| Compound | Space group | System | Method | Remark | Result |
|---|---|---|---|---|---|
| Ba2CuAgCd2S5 | Cm | (001) in-plane biaxial strain of +0.75% | PBEsol | - | lowest ω_opt(Γ) (< 0 if imaginary) 41.08 1/cm |
| MoP | P-6m2 | ε_[1-100] = +0.8%, uniaxial | LDA | - | lowest ω_opt(Γ) (< 0 if imaginary) 413.7 1/cm |
| LiAuGe2 | P-6m2 | - | LDA | - | lowest ω_opt(Γ) (< 0 if imaginary) -60.85 1/cm |
| AlTaW4 | Cmmm | - | PET-OMAD-S (machine-learned potential) | - | lowest ω_opt(Γ) (< 0 if imaginary) 119.0 1/cm |
| L21 ZrPd2In | - | - | optB88-vdW | - | lowest ω_opt(Γ) (< 0 if imaginary) 92.65 1/cm |
| LaZnGa | P4/nmm | - | PET-OMAD-S (machine-learned potential) | - | lowest ω_opt(Γ) (< 0 if imaginary) 66.81 1/cm |
| RuCo3Cu | R3m | - | PET-OMat-S (machine-learned potential) | - | lowest ω_opt(Γ) (< 0 if imaginary) 76.25 1/cm |
| NiCuTe | F-43m | pressure: 20 GPa | r2SCAN | - | lowest ω_opt(Γ) (< 0 if imaginary) 168.8 1/cm |
| K3AgC4N4 | R3c | - | PBEsol | - | lowest ω_opt(Γ) (< 0 if imaginary) 35.89 1/cm; mean clamped-ion dielectric constant 2.525; directionally averaged long-wavelength refractive index 1.589; birefringence (ne − no) -0.010 |
| TaRuNi4 | F-43m | - | HISS | doubtful: the run may have ended in a false, metastable or unconverged electronic or spin state | lowest ω_opt(Γ) (< 0 if imaginary) -194.4 1/cm |
| AlB2-type ZrB2 | P6/mmm | (10-10) in-plane biaxial strain of -0.5% | PBEsol | - | lowest ω_opt(Γ) (< 0 if imaginary) 464.6 1/cm |
| TaWInC | P-6m2 | - | PET-MAD-S 1.6 (machine-learned potential) | - | lowest ω_opt(Γ) (< 0 if imaginary) 47.38 1/cm |
| VRhGe | F-43m | - | PBEsol | - | lowest ω_opt(Γ) (< 0 if imaginary) 219.5 1/cm; birefringence (ne − no) 0.000 |
| CaMoAsO6 | P312 | - | HSE06 | - | lowest ω_opt(Γ) (< 0 if imaginary) 135.8 1/cm |
| KAgF2 | P6_3/mmc | - | r2SCAN | - | lowest ω_opt(Γ) (< 0 if imaginary) 32.83 1/cm; mean clamped-ion dielectric constant 2.553; directionally averaged long-wavelength refractive index 1.598; birefringence (ne − no) -0.033 |
| Pd5In7 | I4mm | - | PBEsol | - | lowest ω_opt(Γ) (< 0 if imaginary) 55.03 1/cm |
| Ti2WNi | P4/mmm | - | HSE06 | - | lowest ω_opt(Γ) (< 0 if imaginary) 147.4 1/cm |
| MoTaSe4 | P-6m2 | using the MoVSe4 cell parameters | HSE06+D3(BJ) | - | lowest ω_opt(Γ) (< 0 if imaginary) 33.87 1/cm |
| delafossite ScCuO2 | R-3m | ε_[0001] = -3.6%, uniaxial | r2SCAN | - | lowest ω_opt(Γ) (< 0 if imaginary) 129.7 1/cm; directionally averaged lattice thermal conductivity κL at 300 K 16.68 W m-1 K-1; lattice thermal conductivity perpendicular to the c axis at 300 K 17.74 W m-1 K-1; lattice contribution to the c-axis thermal conductivity at 300 K 14.57 W m-1 K-1; average κL at 300 K (isotopically pure) 16.88 W m-1 K-1 |
| BeCd2ZnTe4 | R3m | (0001) in-plane biaxial strain of +2% | PET-OMAD-S (machine-learned potential) | - | lowest ω_opt(Γ) (< 0 if imaginary) 27.08 1/cm |
| RePt8 | I4/mmm | - | PBEsol | - | lowest ω_opt(Γ) (< 0 if imaginary) 83.76 1/cm |
| WHfO4 | Imm2 | - | r2SCAN | - | lowest ω_opt(Γ) (< 0 if imaginary) 13.15 1/cm |
| NaAgCdGeSe4 | I-4 | uniaxial ε_[100] = +1%, ε⊥ = 0 | PBEsol | - | lowest ω_opt(Γ) (< 0 if imaginary) 22.64 1/cm |
| LiNbTeO6 | R3 | - | PET-OMat-S (machine-learned potential) | - | lowest ω_opt(Γ) (< 0 if imaginary) 156.4 1/cm; directionally averaged lattice thermal conductivity κL at 300 K 9.736 W m-1 K-1; lattice thermal conductivity perpendicular to the c axis at 300 K 8.810 W m-1 K-1; lattice contribution to the c-axis thermal conductivity at 300 K 11.59 W m-1 K-1; average κL at 300 K (isotopically pure) 9.810 W m-1 K-1 |
| Mg3Mn3Se4Te2 | P3m1 | - | PET-OMat-S (machine-learned potential) | not the ground state | lowest ω_opt(Γ) (< 0 if imaginary) 20.83 1/cm |
| cubic perovskite CsMgCl3 | - | - | PBEsol | - | lowest ω_opt(Γ) (< 0 if imaginary) 81.12 1/cm; mean clamped-ion dielectric constant 3.097; directionally averaged long-wavelength refractive index 1.760; birefringence (ne − no) 0.000 |
| 15R-SiC | - | ε_[11-20] = +0.8%, uniaxial | Tersoff (force field) | - | lowest ω_opt(Γ) (< 0 if imaginary) 176.6 1/cm |
| Ag2InSnSb2 | R3m | ε_[0001] = -0.75%, uniaxial | r2SCAN | - | lowest ω_opt(Γ) (< 0 if imaginary) 33.25 1/cm |
| GaAl3Sb3As | Pmm2 | - | PBEsol | - | lowest ω_opt(Γ) (< 0 if imaginary) 56.64 1/cm |
| H4MnSb3NS6 | R3 | - | PBEsol | - | lowest ω_opt(Γ) (< 0 if imaginary) 70.71 1/cm |
| Sc4RuIr3 | I4/mmm | - | PET-OMat-S (machine-learned potential) | - | lowest ω_opt(Γ) (< 0 if imaginary) 116.5 1/cm |
| ordered Hf0.5Ti0.5Au | P4mm | - | PBEsol | - | lowest ω_opt(Γ) (< 0 if imaginary) 100.1 1/cm; ab-plane electron-phonon resistivity at 300 K 14.36 μΩ cm; phonon contribution to the c-axis resistivity at 300 K 25.59 μΩ cm; λ 0.235; electron mean free path at 300 K 8.913 nm |